Simulation summary

According to r²SCAN+D4, CO2 in #136 (relaxed from P41212) has an E_f of -1.40 eV per atom.
At the r²SCAN+rVV10 level, C6H6N4O4 in #9 shows an E_f of -0.10 eV per atom.
According to SevenNet-0 (machine-learned potential), BeAu2GeO4 in #82 has an E_f of -1.06 eV per atom.
At the HSEsol level, CaPo in #225 shows an E_f of -1.60 eV per atom.